La3MnGaS7 (P63, #173); r²SCAN shifted to the HSE06 gap; RI at 589 nm (polarization ⊥ c) 2.61; index of refraction along c at a wavelength of 589 nm 2.62
AlAu (P-6m2, #187), 3/3 superlattice; SCAN+rVV10; computed VBM–CBM gap 0.0 eV; vs measured: AlAu (monoclinic B31, P21/m): band gap 0 eV (metallic, no gap)
In3BPSb3 (R3m); AM05; computed VBM–CBM gap 0.0 eV
SrPd3Ge (Imma); DFT-r2SCAN; unscreened Drude plasma energy 3.92 eV; minimum unscreened ħω_p over polarizations 3.68 eV; lowest bulk plasmon energy 9.57 eV; percentage of solar radiation absorbed by an opaque slab 46 %; T_vis of a 10 nm film 28 %; spectral width of the hyperbolic regime 0.00 eV